Crystal	Symmetry	Theory	Shear modulus [GPa]	Young's modulus [GPa]	Poisson ratio	Density [g/cm³]	Hydrostatic bulk modulus [GPa]	Universal anisotropy index
Al5 Cu6 Sc2	Pm-3	r2SCAN meta-GGA	84.0	206	0.22	5.42	124	0.04